First-principles data

## HfBa2O4 in I4/mmm, #139
a calculation of effective masses (r²SCAN on HSE06's structure, without spin-orbit coupling) results
holes' distance to the next band at their edge: 0.53 eV